DFT results

compound	space group	functional	result
RhMg$_2$NaH$_8$	#164	r²SCAN	energy above hull 36 meV/atom; cohesive energy 2.68 eV/atom; density 2.44 g/cm³
Cr$_4$AlNiS$_8$	#216	r²SCAN	energy above hull 0.0 meV/atom; cohesive energy 4.32 eV/atom; density 3.78 g/cm³
Zn$_3$Ag$_2$F$_8$	#12	r²SCAN	energy above hull 57 meV/atom; cohesive energy 3.42 eV/atom; density 5.20 g/cm³
Ba$_3$SiO$_8$PH	#5	r²SCAN	energy above hull 3 meV/atom; cohesive energy 5.77 eV/atom; density 5.02 g/cm³
US2Cl2	C2/m	r2SCAN+rVV10	energy above hull 0.0 meV/atom; cohesive energy 4.63 eV/atom; density 4.66 g/cm³; formation energy with spin-orbit coupling -1.666 eV/atom
Np2BrCl5	Pm	r2SCAN+rVV10	energy above hull 2 meV/atom; cohesive energy 4.67 eV/atom; density 5.85 g/cm³; formation energy with spin-orbit coupling -2.371 eV/atom
PaScMnO$_6$	#149	r2SCAN+U	energy above hull 54 meV/atom; density 6.58 g/cm³; formation energy with spin-orbit coupling -3.237 eV/atom
Y2BiH3	C2/m	r²SCAN	energy above hull 28 meV/atom; cohesive energy 3.75 eV/atom; density 6.71 g/cm³; formation energy with spin-orbit coupling -0.814 eV/atom
Al3BN4	Cm	r²SCAN	energy above hull 259 meV/atom; cohesive energy 5.82 eV/atom; density 3.30 g/cm³
PdBaTe	#187	r2SCAN+rVV10	energy above hull 50 meV/atom; cohesive energy 4.42 eV/atom; density 7.12 g/cm³; formation energy with spin-orbit coupling -1.350 eV/atom
CuGaAl4Se8	P-42m	r²SCAN	energy above hull 9 meV/atom; cohesive energy 3.83 eV/atom; density 4.34 g/cm³
AcLaO$_2$Se	#107	r²SCAN	energy above hull 7 meV/atom; cohesive energy 6.51 eV/atom; density 7.28 g/cm³; formation energy with spin-orbit coupling -3.372 eV/atom